Computed values

Task: estimate the AM05 result for tetragonal Ba1 Mo1 S4 in I4_1/a, no. 88.
Answer: volume of the conventional unit cell (24 atoms) 669.8 Å³

Task: estimate the PBEsol result for rhombohedral Hg1 Te2 Zn1 in R3m, no. 160.
Answer: volume of the conventional unit cell (hexagonal axes) 374.2 Å³, number of atoms in the cell 12 and volume per atom 31.19 Å³

Task: estimate the HSEsol result for Tl3Cu3Ta2S8 in C2.
Answer: volume of the unit cell (Z = 2) 784.6 Å³ and volume per atom 24.52 Å³

Q: What does r2SCAN give for tetragonal Al1 Ca1 Ge2 Pd1 in I-4m2, no. 119?
A: The unit cell volume is 187.1 Å³ and the number of atoms in the cell is 10.

Q: What does r2SCAN give for ZnIr2Se4 in Fd-3m?
A: The unit-cell volume (56 atoms) is 1158 Å³.

Task: estimate the rVV10 result for monoclinic Mo1 Te2 in C2/m, no. 12.
Answer: cell volume (12 atoms) 323.1 Å³

Task: estimate the r2SCAN result for orthorhombic Co2 La1 Si4 in Pnma, no. 62.
Answer: volume of the unit cell (28 atoms) 417.5 Å³

Q: What does LDA give for tetragonal Cd1 Sb4 Zn5 in P-42m, no. 111?
A: The conventional cell volume is 246.7 Å³, the number of formula units Z is 1 and the volume per atom is 24.67 Å³.

Task: estimate the SevenNet-0 (machine-learned potential) result for orthorhombic Cu3 F2 Se1 in Immm, no. 71 (remark: doubtful: it relaxed to a cell whose proportions differ from the given one's by over 8%).
Answer: unit-cell volume 164.9 Å³ and number of atoms in the cell 12

Task: estimate the PBEsol result for TaWCo6 in P-6m2.
Answer: unit-cell volume 90.62 Å³, number of atoms in the cell 8 and volume per atom 11.33 Å³

Task: estimate the SCAN result for cubic VC.
Answer: cell volume (Z = 4) 71.16 Å³ and volume per atom 8.895 Å³

Q: What does HISS give for ScInO in R-3m?
A: The cell volume V (hexagonal axes) is 315.5 Å³ and the number of formula units Z is 6.

Q: What does SevenNet-l3i5 (machine-learned potential) give for monoclinic Br1 Ca2 I1 O1 in C2/m, no. 12?
A: The unit cell volume (20 atoms) is 586.9 Å³.

Q: What does PBEsol give for orthorhombic As3 P1 Sc2 Ti6 in Amm2, no. 38?
A: The unit cell volume is 385.5 Å³ and the number of atoms in the cell is 24.

Q: What does r2SCAN give for orthorhombic C6 Ca1 Fe3 La2 in Amm2, no. 38?
A: The unit-cell volume is 333.6 Å³ and the number of formula units Z is 2.

Task: estimate the r2SCAN result for trigonal Cu7 Ni2 Sn3 in P3m1, no. 156.
Answer: conventional cell volume (12 atoms) 164.1 Å³ and volume per atom 13.67 Å³

Q: What does optB88-vdW give for cubic Br1 Cs2 F6 S1 in Fm-3m, no. 225?
A: The unit cell volume is 833.4 Å³, the number of atoms in the cell is 40 and the volume per atom is 20.83 Å³.

Task: estimate the r2SCAN+U result for triclinic Fe3 O24 P6 Ti1 V2 in P1, no. 1.
Answer: volume of the conventional unit cell (36 atoms) 432.4 Å³

Task: estimate the PBE result for WC-type MoN.
Answer: cell volume (2 atoms) 20.39 Å³ and volume per atom 10.19 Å³

Q: What does GFN1-xTB (tight binding) give for hexagonal Mo1 S8 W3 in P-6m2, no. 187 (remark: doubtful: it relaxed to a cell whose proportions differ from the given one's by over 8%)?
A: The unit cell volume is 205.7 Å³ and the number of atoms in the cell is 12.

Task: estimate the vdW-DF-cx result for monoclinic B2 N3 Sc1 in Cm, no. 8.
Answer: cell volume V 204.3 Å³ and number of formula units Z 4

Q: What does PBEsol give for Zn4SSe2Te in Amm2?
A: The unit cell volume is 365.9 Å³ and the number of formula units Z is 2.

Task: estimate the LDA result for MgSnGe2Sb4 in Cm.
Answer: unit-cell volume 401.2 Å³ and number of atoms in the cell 16

Task: estimate the PBE result for Mn in P4132.
Answer: unit cell volume 217.7 Å³ and number of atoms in the cell 20

Q: What does r2SCAN+rVV10 give for Sr3MoO6 in R-3?
A: The conventional cell volume (hexagonal axes, 60 atoms) is 946.2 Å³.

Task: estimate the HSE06 result for tetragonal O3 Pb1 Sr1 in I4/mcm, no. 140.
Answer: unit cell volume (20 atoms) 291.8 Å³ and volume per atom 14.59 Å³

Q: What does LDA give for rhombohedral Cu1 La1 Se2 in R-3m, no. 166?
A: The volume of the conventional unit cell (hexagonal axes, 12 atoms) is 379.3 Å³ and the volume per atom is 31.61 Å³.

Task: estimate the HSE06 result for tetragonal Au4 B1 C1 in P4/mmm, no. 123.
Answer: unit cell volume 89.78 Å³, number of atoms in the cell 6 and volume per atom 14.96 Å³

Q: What does r2SCAN give for monoclinic Al1 Cs1 Mg1 P2 in C2/m, no. 12?
A: The unit cell volume is 551.5 Å³ and the number of atoms in the cell is 20.

Task: estimate the PET-OMat-S (machine-learned potential) result for RuIrNiCu in Pmm2.
Answer: cell volume (Z = 1) 51.63 Å³ and volume per atom 12.91 Å³

Task: estimate the r2SCAN+U result for Li3MoF6 in R32.
Answer: volume of the unit cell (hexagonal axes) 645.6 Å³ and number of formula units Z 6

Task: estimate the PBEsol result for rhombohedral Al6 O1 in R-3m, no. 166.
Answer: cell volume (hexagonal axes, Z = 6) 901.4 Å³